First-principles data

Q: What does r2SCAN+rVV10 give for Ba2 Br6 Pd1 [P21/c]?
A: The unit-cell volume (Z = 2) is 577.3 Å³.

Q: What does WC give for cubic BaZrO3?
A: The unit-cell volume (Z = 1) is 73.42 Å³.

Q: What does PET-OMat-S (machine-learned potential) give for Ge2 Ni1 Si2 Ti1 [C2]?
A: The unit-cell volume (12 atoms) is 176.0 Å³.

Task: estimate the N12 result for C1 In1 Ti2 Zr1 [P4/mmm].
Answer: unit-cell volume (5 atoms) 80.02 Å³ and volume per atom 16.00 Å³